DFT results

LDA run on bcc Cr finished: unit-cell volume (2 atoms) = 21.76 Å³
rVV10 run on C₁₆H₁₂S₂ (P2₁) finished: unit-cell volume = 612.8 Å³, number of formula units Z = 2
optB86b-vdW run on Rh2AuZn3 (Cmmm) finished: unit-cell volume = 169.2 Å³, number of atoms in the cell = 12
HSE06 run on LiCuPdLa (R3m) finished: unit-cell volume (hexagonal axes) = 246.2 Å³, number of atoms in the cell = 12
LDA run on HfCl₂Br₂ (P2/c) finished: unit-cell volume = 269.5 Å³, number of atoms in the cell = 10
r2SCAN run on Ta2MnB2 (Immm) finished: unit-cell volume = 113.2 Å³, number of formula units Z = 2
PET-OMat-S (machine-learned potential) run on Ca3CS (Pm-3m) finished: unit-cell volume (Z = 1) = 118.3 Å³, volume per atom = 23.66 Å³
HSE06 run on Ba6Sr2MgCa3 (Imm2) finished: unit-cell volume = 1296 Å³, number of atoms in the cell = 24
r2SCAN run on Hf₂ON₂ (P-3c1) finished: unit-cell volume = 376.8 Å³, number of atoms in the cell = 30
PBE run on SiGe (R3m) finished: unit-cell volume (hexagonal axes) = 922.7 Å³, number of formula units Z = 21
r2SCAN run on Cu2N2ICl (Pmn21) finished: unit-cell volume = 272.4 Å³, number of atoms in the cell = 12
r2SCAN run on WSi₃ (I4/mmm) finished: unit-cell volume (Z = 4) = 231.4 Å³, volume per atom = 14.46 Å³